When AlGa2AsSe3 in P1 is calculated with r²SCAN, the bulk modulus is 47 GPa.

We ran PET-OMat-S (machine-learned potential) on NiPd3Mn4 in P4/mmm and found that its volume is 14.4 Å³/atom.

When AlMoO4 in Cmmm is calculated with PBEsol, the volume is 9.8 Å³/atom.

When V3S5 in P1 is calculated with r²SCAN, the calculated least direct gap is 0.26 eV.

When holes in InAlSb2 in R3m is calculated with HSE06 with spin–orbit coupling, the Seebeck coefficient at 600 K (doping 1e+18 per cm³) is 461 μV/K, the Seebeck coefficient at 600 K (doping 1e+19 per cm³) is 276 μV/K and the Seebeck coefficient at 600 K (doping 1e+20 per cm³) is 138 μV/K.

When In3Pd12Sc in P4/mmm is calculated with r²SCAN, the colour CIELAB (L*) is 85, the colour CIELAB (a*) is -5, the colour CIELAB (b*) is 6 and the colour CIELAB (C*) is 8.

When C7H10CuO10 in P-1 is calculated with r2SCAN+rVV10, the energy above hull is 136 meV/atom, the cohesive energy is 4.73 eV/atom and the density is 2.19 g/cm³.

When MgZrPt6 in P4/mmm is calculated with r²SCAN, the states at Fermi level with spin-orbit coupling is 0.70 per eV per atom and the cohesive energy with spin-orbit coupling is 5.65 eV/atom.

We ran r²SCAN on Heusler InPt2Sc and found that its bulk modulus is 158 GPa.

When Y2NBr3 in C2/m is calculated with r2SCAN+rVV10, the hole density of states mass is 8.0 m_e, the effective density of valence states at 300 K is 5.7e+20 per cm³ and the distance to the next valence band is 0.29 eV.

When Cu2Mg2Sr in I4/mmm is calculated with r²SCAN, the density of states within about 0.2 eV of the Fermi level is 0.526 states/eV per atom.

We ran r2SCAN with HSE06 band edges on a Zn monovacancy in ZnP2S6 in C2/c (in the growth limit that most favours this defect) (remark: further charges may be stable) and found that its formation energy with Fermi level at valence band top (charge +2) is -0.43 eV, its formation energy with Fermi level at valence band top (charge +1) is 0.76 eV, its formation energy with Fermi level at valence band top (charge 0) is 1.01 eV and its formation energy with Fermi level at valence band top (charge -2) is 3.46 eV.

We ran r²SCAN on GaY2 in Pnma and found that its Curie temperature is 341 K, its mean field temperature is 424 K, its Curie Weiss temperature is 424 K and its magnon bandwidth is 281 meV.

When NpLi6O6 in R-3m is calculated with r2SCAN+U, the energy of formation is -2.49 eV/atom.

When Co2AgSn4 in R-3m is calculated with r²SCAN, the volume is 19.6 Å³/atom.

We ran r²SCAN on CdAg2SiTeS3 in Cm and found that its mean electron mass is 0.20 m_e.

When ordered Ba0.5Sr0.5GaSi in P-3m1 is calculated with r²SCAN, the electron phonon coupling lambda is 1.55, the three lowest branches share of lambda is 81 %, the superconducting temperature is 7.6 K, the superconducting temperature anisotropic is 7.7 K, the superconducting temperature by McMillan's formula is 7.3 K and the superconducting temperature by Allen and Dynes formula is 8.4 K.

We ran r2SCAN with spin–orbit coupling on Bi2TeS2 in R3m (remark: The undoped crystal's own electrons and holes change the coefficient by 10 μV/K or more up to 10¹⁸ per cm³ at 300 K, up to 10¹⁹ at 600 K and up to 10²⁰ at 900 K, and the second set's often at heavier doping and lower temperature too. Those values, of which some even have their sign reversed, hang on the gap, and on giving electrons and holes the same relaxation time. r2SCAN usually makes a gap too narrow. HSE06 gives these bands a gap of 0.31 eV) and found that its undoped conductivity over relaxation time (a, 300 K) is 0.026 ×10¹⁸ per Ω m s, its undoped conductivity over relaxation time (a, 600 K) is 0.54 ×10¹⁸ per Ω m s, its undoped conductivity over relaxation time (a, 900 K) is 2.0 ×10¹⁸ per Ω m s, its undoped conductivity over relaxation time (c, 300 K) is 0.0093 ×10¹⁸ per Ω m s, its undoped conductivity over relaxation time (c, 600 K) is 0.17 ×10¹⁸ per Ω m s and its undoped conductivity over relaxation time (c, 900 K) is 0.55 ×10¹⁸ per Ω m s.

When LuK3Si3O9 in Pmn21 is calculated with r²SCAN, the distance to the next valence band is 0.00 eV.

When the ScSe(100) [Fm-3m]/Rb2Te(110) [Fm-3m] interface is calculated with r2SCAN+rVV10 with HSE06 band edges (remark: this method failed a lab check: a barrier's change between two metals on one substrate), the electron barrier is 0.322 eV and the hole barrier is 2.20 eV.

When Ga12Ni2Mg5 in Cmmm is calculated with r²SCAN, the resistivity times mean free path along worst axis is 18.9 ×10⁻¹⁶ Ω m².

When TiYF6 in Fm-3m ((110) in-plane biaxial strain of -0.5%) is calculated with PBEsol+DMFT, the largest lasting moment of a d shell in the paramagnet is 0.978 μB and the largest instantaneous moment of a d shell is 1.210 μB.

When Li2CuCdF6 in C2/c is calculated with r2SCAN+U, the mean Bader charge (Li) is 0.91 e, the mean Bader charge (Cu) is 1.44 e, the mean Bader charge (Cd) is 1.50 e and the mean Bader charge (F) is -0.80 e.

When ScAcAgKSe4 in P2/m is calculated with optB86b-vdW, the mean electron mass is 0.55 m_e.

When Mn3MgCuO8 in C2/m is calculated with r2SCAN+U, the hole mass (along a) is 1.3 m_e, the hole mass (along b) is 3.6 m_e and the hole mass (normal to the ab plane) is 24 m_e.

When the (110) surface of Sr2Ge in Fm-3m is calculated with r²SCAN, the surface energy is 0.59 J/m2.

When stannous fluoborate in I4/m is calculated with HSE06+D3, the net moment is 0.00 μB/atom.

When germanium monoarsenide in R3m is calculated with r²SCAN, the density is 4.84 g/cm³, the energy above competing phases is 17 meV/atom and the cohesive energy is 3.42 eV/atom. In experiments on GeAs (tetragonal high-pressure phase (distorted NaCl), quenched, I4mm), the density is 6.1 g/cm³ (X-ray density).

When orthorhombic silicon(IV) selenide in Ibam is calculated with r2SCAN+rVV10, the vibrational free energy (50 K) is 39 meV/atom, the vibrational free energy (100 K) is 34 meV/atom, the vibrational free energy (200 K) is 13 meV/atom, the vibrational free energy (298 K) is -18 meV/atom, the vibrational free energy (600 K) is -153 meV/atom and the vibrational free energy (1000 K) is -389 meV/atom.

We ran r2SCAN+rVV10 on RbHfH2Cl8 in P-1 and found that its energy above hull is 92 meV/atom, its cohesive energy is 3.36 eV/atom, its density is 2.76 g/cm³ and its formation energy with spin-orbit coupling is -1.473 eV/atom.

When Ga2BiSbO8 in Cmmm is calculated with HSE06, the calculated smallest direct gap is 1.644 eV and the hole mass (harmonic mean over directions) is 1.372 m_e.

We ran PET-OMat-S (machine-learned potential) on MgScRh in I4mm and found that its volume is 18.6 Å³/atom.